Calculated properties

With DFT (r2SCAN), we obtain for CuTa2S4 (Pmn21, orthorhombic) a total spin moment of 0.00 μB/formula unit.
With DFT (r2SCAN), we obtain for Ni4Si3 (Pnma) a total magnetic moment of 0.00 μB per formula unit.
With hybrid DFT (HSE06), we obtain for MoCuO4 (Cmmm) (remark: another spin order may be lower) a total magnetic moment of 1.00 μB/formula unit.
Calculations on ThFeC (P42/mmc, tetragonal) with DFT (PBEsol) yield a total magnetic moment per formula unit of 0.00 μB.